formula	symmetry	case	theory	remark	result
FeLuO6Po	P-31c	-	r2SCAN + SOC	-	MAE/V 0.030 MJ/m³
La4BiPS2	P2/m	-	r2SCAN+rVV10	-	L* (CIELAB colour) 59; CIELAB a* (+ red, − green) -3; b* value -3; metric chroma C*ab 4
Na2O8Ru3	C2/m	-	r2SCAN	-	conduction-band effective mass 8.00 m0
Al4Ir3Tc	Pmmm	-	r2SCAN	the magnetic order is undecided	total magnetic moment per atom 0.09 μB per atom
α-quartz O2Si	P3221	complex formed by P on the Si site and an O vacancy (P(Si)–V(O))	r2SCAN	P_Si–v_O(+3) may not be converged	pairing energy (energy cost of separating the pair) for (P(Si)-V(O))^••• from P(Si)^• + V(O)^•• -2.17 eV
CaPdAl	P-62m	-	r2SCAN	-	L* (CIELAB colour) 84; CIELAB a* (+ red, − green) -4; b* value 17; metric chroma C*ab 18
K2MgPb	Cmcm	-	r2SCAN	-	K 3p orbital occupancy per atom 6.0; DOS-weighted average of E − E_VBM over occupied K 3p states -15.31 eV; Pb 6s orbital occupancy per atom 1.8; DOS-weighted average of E − E_VBM over occupied Pb 6s states -8.03 eV; Pb 6p orbital occupancy per atom 4.0; DOS-weighted average of E − E_VBM over occupied Pb 6p states -0.90 eV
AsFRaZn	P4/nmm	-	r2SCAN	-	root mean square atomic displacement (Ra, ∥ c, 298 K) 0.101 Å; root mean square atomic displacement (Ra, ⊥ c, 298 K) 0.094 Å; root mean square atomic displacement (Zn, ∥ c, 298 K) 0.112 Å; root mean square atomic displacement (Zn, ⊥ c, 298 K) 0.110 Å; root mean square atomic displacement (As, ∥ c, 298 K) 0.096 Å; root mean square atomic displacement (As, ⊥ c, 298 K) 0.097 Å
hexagonal ZnO(11-20)/orthorhombic LaYO3(110)	-	-	r2SCAN+rVV10	-	separation work 1.62 J/m²; closest atomic contact across the interface 1.91 Å; potential step due to the interface dipole 1.84 eV
SSe3Sr4	R-3m	-	r2SCAN+rVV10	-	enthalpy of formation -2.41 eV atom⁻¹
GeO7SnY2	Cm	-	HSE06	-	volume per atom 14.9 Å³ per atom
AuCa3Zn2	P4/mmm	-	r2SCAN	-	electronic DOS at the Fermi energy 0.64 per eV per atom
MgRhZr	Pnma	-	r2SCAN	-	imaginary part of the interband dielectric function at 3 eV 14; imaginary part of the interband dielectric function at 5 eV 10
CdMn2O4	I41/amd	-	HSE06	-	ion-clamped dielectric constant 4.62; refractive index 2.15; birefringence 0.237; reflectance in the transparent region below the gap 0.133; electronic polarizability 11.0 Å³ per formula unit
Al2HoNi	Cmcm	-	r2SCAN	-	⟨V_Bader⟩(Ho) 16.9 Å³; ⟨V_Bader⟩(Ni) 26.3 Å³; ⟨V_Bader⟩(Al) 13.2 Å³
C8H8I2	P21/c	-	HSE06	-	calculated bandgap 3.38 eV